{"formula": "Na3Mn2Te4", "sg": "C2/c", "xc": "r2SCAN+rVV10", "nearest neighbours (Mn–Te) [Å]": 2.67, "nearest neighbours (Na–Te) [Å]": 3.13}
{"formula": "F_i at the TiSi(101)/Si(001) interface", "case": "1.69×10¹⁴ cm⁻²", "xc": "DFT-r2SCAN", "remark": "another sort of site lies lower; an idealized interface; this method failed its lab check", "segregation energy (from the interior of Si) [eV]": -1.35, "segregation energy (from the interior of TiSi) [eV]": -1.92, "partition energy (inside TiSi less inside Si) [eV]": 0.58, "shift of the electron barrier (doped less clean) [eV]": 0.02}